Computed values

Calculations on triclinic Hf2ON2 in #1 with DFT (r2SCAN) yield an energy above hull of 13 meV/atom, a cohesive energy of 7.49 eV/atom, a density of 10.5 g/cm³ and a formation energy with spin-orbit coupling of -2.453 eV/atom.

Calculations on rhombohedral TiSn3S6Se2 in #166 with PBEsol+DMFT yield a largest lasting moment of a d shell in the paramagnet of 0.053 μB and a largest instantaneous moment of a d shell of 1.394 μB.

Calculations on orthorhombic ScMg4NbRh4 in #65 with DFT (r2SCAN) yield a volume of 16.7 Å³/atom.

With r2SCAN+rVV10, we obtain for a Fm-3m ScS(100)/Fm-3m SrO(100) junction a shortest distance across of 2.35 Å and an interface dipole of 2.80 eV.